Calculated properties

[PBEsol] La2 O6 Sc1 Y1 (#187): mean electron mass = 0.53 electron masses
[HLE16] Mg1 Se3 Te1 Zn3 (#156): mean electron mass = 0.22 electron masses
[BLYP+U] Cd1 Cu2 Se1 Si1 Te3 (#8) (remark: doubtful: the gap is so narrow that the bands may be inverted): mean electron mass = 0.05 electron masses
[WC] zinc-blende beryllium selenide, -3% isotropic strain within the (111) plane: mean electron mass = 0.33 electron masses
[HSE06] Br3 Cl1 F4 Rb2 Sc2 (#107) (remark: doubtful): mean electron mass = 3.24 electron masses
[r2SCAN+rVV10] Br5 Cd1 Cs1 Sr1 (#15): mean electron mass = 0.46 electron masses
[PBEsol] MgGa2Se3Te (P1), P1 order with 42% unlike pairs: mean electron mass = 0.17 electron masses
[HSE06] K3BSb2 (C2/c): mean electron mass = 0.69 electron masses